DFT results

r2SCAN meta-GGA run on La₄Pd₃Ga(011) (Pmm2), top layer La, then Pd, Pd, La and La finished: work function φ = 2.89 eV
r2SCAN meta-GGA run on ScInO₂(0001) (R3̄m) finished: work function φ = 4.31 eV